1. MnPd4Ag (P4/mmm): DFT (r2SCAN) cell volume per atom 15 Å^3/atom
2. Ba$_2$Ge$_5$N$_8$ (Pmn2$_1$), p-type conduction: r2SCAN with spin–orbit coupling maximum PF/τ at 300 K 22 ×10¹⁰ W/(m K² s), maximum PF/τ at 600 K 29 ×10¹⁰ W/(m K² s), maximum PF/τ at 900 K 32 ×10¹⁰ W/(m K² s)
3. C12H8CuN5S2 (P-1): r2SCAN+rVV10 slope of E$_g$ versus pressure -45.5 meV/GPa, theoretical volume deformation potential of the band gap a$_V$ 0.54 eV, theoretical a$_V$ (lowest direct gap) 0.54 eV, K 11.9 GPa
4. Rh5Ga2P (Pbam): DFT (r2SCAN) P 3p PDOS per atom integrated over occupied states 3.3, DOS-weighted average of E − E$_F$ over occupied P 3p states -5.59 eV
5. GaTi$_5$Se$_8$ (P1): DFT (r2SCAN) Fermi-level DOS projected onto Ga 4s orbitals (per eV per Ga atom) 0.010, Fermi-level DOS projected onto Ga 4p orbitals (per eV per Ga atom) 0.11, Fermi-level DOS projected onto Ti 3d orbitals (per eV per Ti atom) 0.80, Fermi-level DOS projected onto Se 4p orbitals (per eV per Se atom) 0.058
6. LiTlZrSe$_3$ (P2$_1$/m): r2SCAN+rVV10 density of states effective mass for electrons 3.9 m_0, conduction band effective density of states N$_c$ at 300 K 1.9e+20 cm^-3, splitting between the lowest and second-lowest conduction bands 0.16 eV, effective mass of a hole (m*$_h$) 0.70 m_0, hole DOS effective mass 0.77 m_0, effective valence band density of states (300 K) 1.7e+19 cm^-3
7. ScIn$_2$CrO$_6$ (R3): hybrid DFT (HSE06) largest magnitude of the magnetisation integrated over one Cr-centred atomic sphere 2.49 Bohr magnetons
8. gaspéite (NiCO$_3$), (10-10) face, top layer O, then NiCO: r2SCAN+U theoretical surface band gap 2.78 eV
9. Ta$_4$S$_9$Br$_8$ (I4mm): r2SCAN+rVV10 convex hull distance ΔE$_{hull}$ 3 meV per atom, atomization energy per atom 4.39 eV atom⁻¹, density 4.84 g/cm³, DFT+SOC formation energy -0.915 eV atom⁻¹
10. YWB$_4$ (Pbam), at a temperature of 600 K: DFT (r2SCAN) lattice thermal conductivity along the a axis within a single 100 nm grain 8.4 W/mK, single-grain lattice thermal conductivity κ$_l$ (b axis, 100 nm grain) 7.2 W/mK, c-axis lattice thermal conductivity of a single 100 nm grain 9.7 W/mK
11. Na2Ta2SeS3 (P3m1): DFT (r2SCAN) cell volume per atom 18 Å^3/atom
12. KNaAg$_2$Te$_2$ (P-3m1): PBEsol+D3 theoretical E$_g$ (direct) 0.483 eV